Calculated properties

- KYS2 [R-3m]: GGA-PBEsol density 3.183 g/cm³, mean distance to the nearest neighbour 2.842 Å, lattice constant a 3.995 Å, lattice constant c 21.76 Å, mean distance from the K site to its 6 nearest neighbours 3.155 Å; vs experimental value: a = 4.022, c = 21.85 Å (α-NaFeO2 type)
- LiAlCl4 [I-4]: r2SCAN+rVV10 density 1.95 g/cm³, energy above competing phases 5 meV/atom, cohesive energy 3.72 eV/atom